Calculated properties

formula, symmetry, functional, result
Sr3Ga2As4, C2/c, HSE06, cell volume V 975.0 Å³; number of formula units Z 4; volume per atom 27.08 Å³
tetragonal Al2Cu2IrPdZr2, P-4m2, r2SCAN, unit cell volume 125.4 Å³; number of atoms in the cell 8; volume per atom 15.68 Å³